Calculated properties

1. LaScAs in #129: r2SCAN+rVV10 400–700 nm absorption cross section per volume of a sphere in water in the small-particle limit 15 μm²/μm³, 700–1350 nm absorption cross section per volume of a sphere in water in the small-particle limit 7.7 μm²/μm³
2. Ti₄GaSn in #12: r2SCAN 400–700 nm absorption cross section per volume of a sphere in water in the small-particle limit 12 μm²/μm³, 700–1350 nm absorption cross section per volume of a sphere in water in the small-particle limit 4.4 μm²/μm³
3. Zr₂MnFe in #225: r2SCAN 400–700 nm absorption cross section per volume of a sphere in water in the small-particle limit 16 μm²/μm³, 700–1350 nm absorption cross section per volume of a sphere in water in the small-particle limit 8.0 μm²/μm³
4. ZrRhGa2 in Cmcm: r2SCAN 400–700 nm absorption cross section per volume of a sphere in water in the small-particle limit 15 μm²/μm³, 700–1350 nm absorption cross section per volume of a sphere in water in the small-particle limit 4.9 μm²/μm³
5. ScAuSi in #186: r2SCAN 400–700 nm absorption cross section per volume of a sphere in water in the small-particle limit 9.5 μm²/μm³, 700–1350 nm absorption cross section per volume of a sphere in water in the small-particle limit 2.5 μm²/μm³
6. BaPtZn₂Ga in #44: r2SCAN 400–700 nm absorption cross section per volume of a sphere in water in the small-particle limit 24 μm²/μm³, 700–1350 nm absorption cross section per volume of a sphere in water in the small-particle limit 4.0 μm²/μm³
7. Ti4AlGeC2 in P-6m2: r2SCAN 400–700 nm absorption cross section per volume of a sphere in water in the small-particle limit 14 μm²/μm³, 700–1350 nm absorption cross section per volume of a sphere in water in the small-particle limit 5.4 μm²/μm³
8. La₂Ni₄Ga₃Al in #115: r2SCAN 400–700 nm absorption cross section per volume of a sphere in water in the small-particle limit 21 μm²/μm³, 700–1350 nm absorption cross section per volume of a sphere in water in the small-particle limit 5.7 μm²/μm³
9. Ba₂Pt₂Au in #71: r2SCAN 400–700 nm absorption cross section per volume of a sphere in water in the small-particle limit 16 μm²/μm³, 700–1350 nm absorption cross section per volume of a sphere in water in the small-particle limit 6.1 μm²/μm³
10. AlTi₃N₄ in #221: r2SCAN 400–700 nm absorption cross section per volume of a sphere in water in the small-particle limit 41 μm²/μm³, 700–1350 nm absorption cross section per volume of a sphere in water in the small-particle limit 3.4 μm²/μm³
11. ScCoGe in #189: r2SCAN 400–700 nm absorption cross section per volume of a sphere in water in the small-particle limit 12 μm²/μm³, 700–1350 nm absorption cross section per volume of a sphere in water in the small-particle limit 4.5 μm²/μm³
12. Mg₄Au₃As in #166: r2SCAN 400–700 nm absorption cross section per volume of a sphere in water in the small-particle limit 17 μm²/μm³, 700–1350 nm absorption cross section per volume of a sphere in water in the small-particle limit 2.4 μm²/μm³